[r2SCAN with HSE06 band edges] Zn2TeS (Cm, No. 8), tellurium vacancy (VTe), 2a site at x = 0.43, y = 0, z = 0.79, growth conditions giving the lowest defect formation energy (remark: further charges may be stable): formation energy with Fermi level in mid gap = 2.19 eV
[r2SCAN+rVV10 with HSE06 band edges] YAgTe2 (P-42_1m, No. 113), strontium dopant on a silver site (SrAg), at the allowed chemical potentials that minimize its formation energy: formation energy with Fermi level in mid gap = 1.78 eV
[r2SCAN with HSE06 band edges] CaS3O10 (P2_1/c, No. 14), calcium vacancy (VCa), at the allowed chemical potentials that minimize its formation energy (remark: further charges may be stable): formation energy with Fermi level in mid gap = -0.60 eV
[r2SCAN with HSE06 band edges] perovskite SrBiO3, hydrogen interstitial (H_i), in equilibrium with the host's decomposition products (remark: further charges may be stable): formation energy with Fermi level in mid gap = 0.81 eV
[r2SCAN with HSE06 band edges] In2Ge2O7 (Fd-3m), N on O's site, site 8a at 0.12 0.12 0.12, in the growth that favours it most (remark: further charges may be stable): formation energy with Fermi level in mid gap = 2.65 eV
[r2SCAN+rVV10 with HSE06 band edges] matlockite-type BiOCl, chlorine on the oxygen site (ClO), at the allowed chemical potentials that minimize its formation energy: formation energy with Fermi level in mid gap = 1.04 eV
[r2SCAN with HSE06 band edges] SrSnSi3O9 (P-6c2), Si vacancy, in the growth that favours it most: formation energy with Fermi level in mid gap = 6.24 eV
[r2SCAN with HSE06 band edges] ekanite (Ca2ThSi8O20), aluminum dopant on a silicon site (AlSi), at the allowed chemical potentials that minimize its formation energy: formation energy with Fermi level in mid gap = 0.34 eV
[r2SCAN with HSE06 band edges] AgCuCdSiS4 (I-4, No. 82), hydrogen interstitial (H_i), at the allowed chemical potentials that minimize its formation energy: formation energy with Fermi level in mid gap = 1.65 eV
[r2SCAN+rVV10 with HSE06 band edges] TiF4 (Pnma, No. 62), tantalum dopant on a titanium site (TaTi), 4c site (0.07, 0.25, 0.14), most favorable growth conditions for this defect (remark: further charges may be stable; Its formation energy is below zero at every Fermi level, so either the crystal takes up this defect in bulk, or a competing phase that would limit it isn't listed): formation energy with Fermi level in mid gap = -1.77 eV
[r2SCAN with HSE06 band edges] RbNaZn2P2 (P-3m1), Na on Rb's site, in the growth that favours it most: formation energy with Fermi level in mid gap = 0.27 eV
[r2SCAN+rVV10 with HSE06 band edges] C28H16Cu2FeN12 (P-1, No. 2), sulfur dopant on a nitrogen site (SN), 2i, frac. coords. 0.2 0.79 0.02, atomic μ fixed by the host's decomposition phases: formation energy with Fermi level in mid gap = 3.18 eV
[r2SCAN+rVV10 with HSE06 band edges] MgCdSn2As4 (I-4, No. 82), cobalt dopant on a tin site (CoSn), Wyckoff position 2d (0, 0.5, 0.75), growth conditions most favorable for the defect: formation energy with Fermi level in mid gap = 2.31 eV
[r2SCAN+rVV10 with HSE06 band edges] TiS2 (R-3m), O on S's site, in the growth that favours it most: formation energy with Fermi level in mid gap = 0.46 eV
[r2SCAN with HSE06 band edges] CsMgH3 (R-3m, No. 166), copper dopant on a magnesium site (CuMg), Wyckoff position 6c at (0, 0, 0.38), chemical potentials set by the host's decomposition phases (remark: further charges may be stable): formation energy with Fermi level in mid gap = 2.08 eV
[r2SCAN with HSE06 band edges] CdSiAsP (Cc, No. 9), cadmium vacancy (VCd), at the allowed chemical potentials that minimize its formation energy: formation energy with Fermi level in mid gap = 1.34 eV
[r2SCAN with HSE06 band edges] HgZnS2 (Pmn2_1, No. 31), zinc vacancy (VZn), at the allowed chemical potentials that minimize its formation energy: formation energy with Fermi level in mid gap = 1.29 eV
[r2SCAN with HSE06 band edges] K5Y2Si4O13F (P2_1/m, No. 11), fluorine vacancy (VF), at the allowed chemical potentials that minimize its formation energy (remark: further charges may be stable): formation energy with Fermi level in mid gap = 0.65 eV
[r2SCAN with HSE06 band edges] stannite Cu2CdSnS4, magnesium dopant on a copper site (MgCu), at the allowed chemical potentials that minimize its formation energy: formation energy with Fermi level in mid gap = 0.36 eV
[r2SCAN with HSE06 band edges] CsLiSO4 (Pnma, No. 62), zinc dopant on a lithium site (ZnLi), at the allowed chemical potentials that minimize its formation energy (remark: The perfect crystal gains by a distortion that a defect or a carrier set off in another calculation, so it is probably unstable at 0 K, and these numbers are for the undistorted form): formation energy with Fermi level in mid gap = 1.03 eV
[r2SCAN with HSE06 band edges] NdBi2O4Br (P4/mmm, No. 123), bromine vacancy (VBr), at the allowed chemical potentials that minimize its formation energy: formation energy with Fermi level in mid gap = -0.58 eV
[r2SCAN with HSE06 band edges] Er2Ge2O7 (P4_12_12, No. 92), germanium self-interstitial (Ge_i), at the allowed chemical potentials that minimize its formation energy (remark: further charges may be stable): formation energy with Fermi level in mid gap = 3.02 eV
[r2SCAN with HSE06 band edges] NdEr3S6 (P2_1/m, No. 11), neodymium vacancy (VNd), at the allowed chemical potentials that minimize its formation energy (remark: further charges may be stable): formation energy with Fermi level in mid gap = 2.02 eV
[r2SCAN+rVV10 with HSE06 band edges] Mg2CdSe3 (Cc, No. 9), selenium on the cadmium site (SeCd), at the allowed chemical potentials that minimize its formation energy: formation energy with Fermi level in mid gap = 1.77 eV
[r2SCAN with HSE06 band edges] BaSnF6 (R-3, No. 148), hydrogen interstitial (H_i), at the allowed chemical potentials that minimize its formation energy: formation energy with Fermi level in mid gap = 0.30 eV
[r2SCAN with HSE06 band edges] Ba2CaWO6 (I4/m, No. 87), nitrogen dopant on an oxygen site (NO), Wyckoff position 4e (0, 0, 0.27), at the chemical potential limit most favorable to the defect: formation energy with Fermi level in mid gap = 1.71 eV
[r2SCAN with HSE06 band edges] chalcopyrite ZnGeP2 (I-42d), P on Zn's site, in the growth that favours it most: formation energy with Fermi level in mid gap = 2.17 eV
[r2SCAN+rVV10 with HSE06 band edges] K3PaSn2S6 (C2/m, No. 12), tin on the potassium site (SnK), Wyckoff position 4g (0, 0.32, 0), chemical potential limit giving the lowest defect formation energy (remark: further charges may be stable): formation energy with Fermi level in mid gap = 0.51 eV
[r2SCAN with HSE06 band edges] podlesnoite (BaCa2(CO3)2F2), hydrogen interstitial (H_i), at the allowed chemical potentials that minimize its formation energy: formation energy with Fermi level in mid gap = 1.98 eV
[r2SCAN with HSE06 band edges] LiCa7Ge3H3 (Pnma, No. 62), lithium on the calcium site (LiCa), position 8d, fractional coordinates 0.18, 0.12, 0.55, growth limit with the lowest E_form for this defect (remark: further charges may be stable): formation energy with Fermi level in mid gap = 0.20 eV
[r2SCAN with HSE06 band edges] In2TiO5 (Pnma, No. 62), magnesium dopant on an indium site (MgIn), 4c site (0.17, 0.25, 0.74), most favorable growth conditions for this defect: formation energy with Fermi level in mid gap = 1.14 eV
[r2SCAN with HSE06 band edges] NdBi2O4I (P4/mmm, No. 123), oxygen vacancy (VO), at the allowed chemical potentials that minimize its formation energy (remark: further charges may be stable): formation energy with Fermi level in mid gap = -0.22 eV